Formula  Space group  Functional  Result
Mg3SeSnTe3  R3m, no. 160  MACE-MPA-0 (machine-learned potential)  unit-cell volume (hexagonal axes) 647.7 Å³; number of formula units Z 3
K3NpSe6Sr2  C2/m, no. 12  r2SCAN+rVV10  unit-cell volume (24 atoms) 743.5 Å³; volume per atom 30.98 Å³
Ba2CaLi3  P6_3/mmc, no. 194  r2SCAN  unit-cell volume (12 atoms) 487.7 Å³
bismuth iron garnet  R3c, no. 161  r2SCAN+U  unit-cell volume (hexagonal axes) 1427 Å³; number of atoms in the cell 120
CsHgSb  P2_13, no. 198  PBEsol  unit-cell volume 463.8 Å³; number of atoms in the cell 12; volume per atom 38.65 Å³
Cd8MgSe10Zn  Pm, no. 6  TPSS  unit-cell volume 574.4 Å³; number of formula units Z 1
NiAu2InBi  P3m1  r2SCAN+rVV10  unit-cell volume 222.7 Å³; number of formula units Z 2
GeO8Sn2Zr  Pmm2, no. 25  AM05  unit-cell volume 132.0 Å³; number of atoms in the cell 12